First-principles data

| crystal | space group | theory | result |
|---|---|---|---|
| ordered Sn0.5Ge0.2Si0.3 | R3m | DFT-PBE | unit cell volume (hexagonal axes, 30 atoms) 864.1 Å³; volume per atom 28.80 Å³ |
| YTiMoIr2 | I-4m2 | DFT-r2SCAN | unit-cell volume 192.3 Å³; number of atoms in the cell 10; volume per atom 19.23 Å³ |
| CdZnS2 | R3m | PET-OMAD-S (machine-learned potential) | conventional cell volume (hexagonal axes) 262.7 Å³; number of formula units Z 3 |
| LaNi2P2 | I4/mmm | SCAN | unit cell volume 153.1 Å³; number of atoms in the cell 10; volume per atom 15.31 Å³ |
| EuVO4 | I4_1/amd | PBE+U | cell volume 345.8 Å³; number of formula units Z 4; volume per atom 14.41 Å³ |
| ordered Hf1.5Zr1.5O | P1 | MACE-MPA-0 (machine-learned potential) | volume of the unit cell (8 atoms) 142.0 Å³ |
| BaRh4Al2P2 | I4/mmm | DFT-r2SCAN | unit cell volume 306.2 Å³; number of atoms in the cell 18; volume per atom 17.01 Å³ |
| Lu2TaAsO8 | Cm | revPBE | conventional cell volume 300.8 Å³; number of atoms in the cell 24; volume per atom 12.53 Å³ |